DFT results

optB88-vdW gives Zn4SSe3 [Pmm2] a conventional cell volume of 163.1 Å³, a number of formula units Z of 1 and a volume per atom of 20.39 Å³. HSE06+D3(BJ) predicts that H4SnP2F2 [C2/m] has a conventional cell volume (Z = 2) of 254.4 Å³ and a volume per atom of 14.13 Å³. revTPSS gives Ba2MgH6 [P-3m1] a conventional cell volume (Z = 1) of 123.9 Å³. BEEF-vdW predicts that HgCu5 [P-62m] has a conventional cell volume of 84.77 Å³ and a number of formula units Z of 1. PBEsol predicts that V4C2PS [P-6m2] has a conventional cell volume of 86.65 Å³, a number of atoms in the cell of 8 and a volume per atom of 10.83 Å³. r2SCAN+rVV10 gives Tl3TmBi2Te6 [C2/m] a conventional cell volume (24 atoms) of 824.4 Å³. MS-PBEl predicts that Rb2Na2SeTe [P4mm] has a conventional cell volume of 214.9 Å³ and a number of atoms in the cell of 6. PBE predicts that ordered In0.5Ga0.5P [P3m1] has a conventional cell volume (12 atoms) of 286.2 Å³.